DFT results

Calculations on VGa (space group P4/mmm) with DFT (r2SCAN) yield a volume per atom of 14.4 Å³ per atom.
Calculations on V2Co2Au (space group P4/mbm) with DFT (r2SCAN) yield a modulus of the V atomic spin moment with SO coupling of 0.15 μ_B and a modulus of the Co atomic spin moment with SO coupling of 0.92 μ_B.
With r2SCAN shifted to the HSE06 gap, we obtain for Y12Ge5S28 (space group P1) a refractive index n (λ → ∞) of 2.58, an ε_inf of 6.68, a real part of the complex refractive index at 589 nm of 2.81, a long-wavelength Δn of 0.030, a birefringence (λ = 589 nm) of 0.047 and a lowest photon energy with direct absorption coefficient α_dir ≥ 1 μm⁻¹ of 2.13 eV.
With DFT (r2SCAN), we obtain for Zr2CuZn6 (space group P-3m1) a number of electrons in occupied 4d states per Zr atom of 3.6, a Zr 4d-band center vs. EF (occupied states) of -1.63 eV, a number of electrons in occupied 3d states per Cu atom of 9.8, a Cu 3d-band center vs. EF (occupied states) of -3.29 eV, a number of electrons in occupied 3d states per Zn atom of 10 and a Zn 3d-band center vs. EF (occupied states) of -7.46 eV.